Simulation summary

Within r2SCAN, Ba$_{3}$Cu$_{2}$Zn$_{4}$ intermetallic in #187 is found to have a volume of 27.0 Å³/atom.
Within r2SCAN, ScYNaKS$_{4}$ in #10 is found to have a lowest optical phonon at the zone centre (negative if imaginary) of 91.20 cm⁻¹, a mean electronic relative permittivity of 4.900 and a long-wavelength refractive index (mean over directions) of 2.214.
Er$_{2}$SeS$_{2}$ in #71 was studied in HSE06+D3 (remark: 4f levels left out), where its calculated band gap equals 2.50 eV.
F incorporated on the O sublattice in α-strontium metasilicate (8f site, fractional coordinates 0.22, 0.41, 0.38) was studied in r2SCAN with HSE06 band edges, where its zero phonon line (hole capture at charge -1) equals 4.54 eV, its relaxation energy (hole capture at charge -1) equals 2.00 eV, its mean phonon energy (hole capture at charge -1) equals 61 meV, its lower bound on the Huang Rhys factor (hole capture at charge -1) equals 33.0, its classical barrier to nonradiative capture (hole capture at charge -1) equals 0.81 eV and its emission peak if radiative (hole capture at charge -1) equals 2.54 eV.